Calculated properties

[r²SCAN] Ir7Mn13 (P4/m, #83): net magnetization = 0.58 μB/atom
[r2SCAN with HSE06 band edges] calcium metagermanate perovskite (Pnma, #62), Ge antisite on the Ca site (remark: further charges may be stable): E_ZPL (hole capture, initial charge 0) = 2.33 eV, lattice reorganization energy λ (h⁺ capture, initial q = 0) = 1.39 eV, mean phonon energy ħω for hole capture at q = 0 = 41 meV, lower limit of the Huang-Rhys parameter for hole capture at q = 0 = 34.0, classical hole capture barrier (q = 0) = 0.16 eV, PL band maximum ħω_max for radiative capture of a VBM hole in charge state 0 = 0.94 eV